Simulation summary

## Sb2TaZr5 (space group I4/mcm, no. 140)
DFT (r2SCAN) results
average QTAIM atomic volume of Zr: 17.9 Å3
average QTAIM atomic volume of Ta: 26.5 Å3
average QTAIM atomic volume of Sb: 31.3 Å3

## B6Hf2Nb (space group P6/mmm, no. 191)
DFT (r2SCAN) results
electric field gradient Vzz at Hf: 8.96 ×10²¹ V/m²
quadrupole asymmetry parameter for hafnium: 0.00
absolute value of the nuclear quadrupole coupling constant of hafnium: 730 MHz
highest zero-field quadrupole resonance frequency of the Hf nuclei: 156 MHz
electric field gradient Vzz at Nb: 5.63 ×10²¹ V/m²
quadrupole asymmetry parameter for niobium: 0.00

## B7FO13Zn3 boracite
DFT (r2SCAN) results
DOS effective mass md* of the conduction band: 0.67 m_e
effective DOS Nc (T = 300 K): 1.4e+19 per cm³
energy of the next conduction band above the lowest one: 1.11 eV
hole eff. mass: 6.9 m_e
hole density-of-states effective mass: 9.5 m_e
Nv at room temperature: 7.4e+20 per cm³

## C30H38O6 (space group P-1, no. 2)
r²SCAN+rVV10 results
electron band mass: 2.00 m_e

## Y5Pt2In (space group I4/mcm)
DFT (r2SCAN) results
modulus of rigidity: 19.7 GPa
Young's modulus: 53.7 GPa
transverse contraction ratio: 0.36
mass per unit volume: 7.57 g/cm^3
bulk modulus −V(∂P/∂V): 65.6 GPa
AU: 1.4

## Sb2Se3 (space group P21/m, no. 11), (010) face, 6.0 Å thin film
HISS results
calculated electronic band gap: 1.67 eV
lab value: bulk Sb2Se3 (Pnma): band gap = 1.15 eV

## AuNi2Te3 (space group P-3m1, no. 164)
DFT (r2SCAN) results
Fermi-level DOS including spin-orbit effects: 0.34 per eV per atom

## Ba2La2O5 (space group Cmce)
hybrid DFT (HSE06) results
E_f: -3.05 eV per atom

## C2Mn2Sr (space group I4/mmm, no. 139)
DFT (r2SCAN) results
volume: 13.4 Å3/atom

## Ga5MnSc6 (space group Immm, no. 71)
DFT (r2SCAN) results
E_f: -0.55 eV per atom

## CaSe2Zr (space group R-3m, no. 166)
DFT (r2SCAN) results
mass per unit volume: 5.32 g/cm^3
E_hull (compound itself excluded from the hull): 222 meV per atom
cohesive energy Ec: 4.92 eV per atom
DOS at the Fermi level: 0.55 per eV per atom

## BCo5Si2 (space group I4/mcm, no. 140)
DFT (r2SCAN) results
plasma frequency anisotropy ωp,mid/ωp,max along the principal axes: 0.55
α_sol (flat surface): 47 %
visible light transmission (VLT) at 10 nm film thickness: 25 %
negative of the ratio of the real to the imaginary part of the permittivity at 633 nm: 0.00
633 nm reflectivity: 50 %
ΔR between polarizations at 633 nm: 5 points

## Al3CuZr12 (space group P4/mmm, no. 123)
DFT (r2SCAN) results
N_4d(EF) of Zr in states/(eV·Zr atom): 1.01
N_3d(EF) of Cu in states/(eV·Cu atom): 0.18
N_3p(EF) of Al in states/(eV·Al atom): 0.23

## Au2F3Ta (space group C2/c, no. 15), spin-restricted
DFT (r2SCAN) results
mass per unit volume: 10.73 g/cm^3
cohesive energy Ec: 4.95 eV per atom
DOS at the Fermi level: 0.268 per eV per atom

## Sc2Ru12P7 (space group P-6)
DFT (r2SCAN) results
density of states at the Fermi energy: 0.48 per eV per atom

## amorphous Si82Y18 oxynitride with 39% N
r²SCAN+rVV10 results
remark: a learned potential made the glass
harmonic cV at 100 K: 0.206 J/g·K
harmonic cV at 150 K: 0.336 J/g·K
harmonic cV at 200 K: 0.447 J/g·K
harmonic cV at 250 K: 0.542 J/g·K
harmonic cV at room temperature: 0.620 J/g·K
harmonic cV at 400 K: 0.737 J/g·K